When Sc3SnN2 (P63/mmc) (start: r²SCAN) is calculated with G0W0 from r2SCAN, the quasiparticle weight Z at the Fermi level by G0W0 from r2SCAN is 0.71, the narrowing of the bands at the Fermi level by G0W0 from r2SCAN is -7 % and the occupied bandwidth by G0W0 from r2SCAN is 10.98 eV.